Formula	Space group	Case	Functional	Remark	Highest zone-center phonon [cm-1]
ordered W0.5Mo0.5Pt	P4/mmm, #123	-	SevenNet-l3i5 (machine-learned potential)	without LO-TO splitting	229
MnSiP5	P-1, #2	-	r2SCAN	without LO-TO splitting	537
CoC6O2N6H8	C2/m, #12	-	r2SCAN+rVV10	has imaginary modes; without LO-TO splitting	3311
Ga4N2PAs	Pm, #6	-	PET-OMAD-S (machine-learned potential)	without LO-TO splitting	559
ordered Ga0.625Al0.375P	Amm2, #38	-	PET-OMAD-S (machine-learned potential)	without LO-TO splitting	437
Zr5Ge4	P4_12_12, #92	-	r2SCAN	without LO-TO splitting	278
ordered Zn0.5Hg0.5S	P3m1, #156	-	SevenNet-l3i5+D3(BJ) (machine-learned potential)	without LO-TO splitting	330
InGa6P7	R3m, #160	+2% biaxial strain parallel to (0001)	HSE06	without LO-TO splitting	390